{"formula": "monoclinic hafnium dioxide", "sg": "#14", "case": "lithium interstitial complexed with a lanthanum dopant on a hafnium site", "xc": "HSE06", "association energy (positive means attraction) for (La_Hf–Li_i)^1+ from La_Hf^0 + Li_i^1+ [eV]": 0.24, "association energy (positive means attraction) for (La_Hf–Li_i)^0 from La_Hf^1- + Li_i^1+ [eV]": 0.36}
{"formula": "zinc monoxide", "case": "hydrogen interstitial complexed with an indium dopant on a zinc site", "xc": "HSE06", "association energy (positive means attraction) for Fermi energy at the valence band edge [eV]": -0.52, "association energy (positive means attraction) for Fermi energy at mid-gap [eV]": -0.52, "association energy (positive means attraction) for Fermi energy at the conduction band edge [eV]": -0.37, "association energy (positive means attraction) for neutral defects [eV]": -0.37}
{"formula": "cubic zinc(II) sulfide", "case": "zinc-site vacancy complexed with a sodium dopant on a zinc site", "xc": "HSE06", "remark": "Na_Zn–v_Zn can rearrange into a lower defect", "association energy (positive means attraction) for (Na_Zn–V_Zn)^1- from Na_Zn^1- + V_Zn^0 [eV]": 0.93, "association energy (positive means attraction) for (Na_Zn–V_Zn)^3- from Na_Zn^1- + V_Zn^2- [eV]": -0.92}
{"formula": "zinc-blende SiGe", "case": "boron dopant on a germanium site complexed with a boron dopant on a germanium site, an ordered alloy", "xc": "r2SCAN", "association energy (positive means attraction) for (B_Ge–B_Ge)^2- from B_Ge^1- + B_Ge^1- [eV]": -0.43}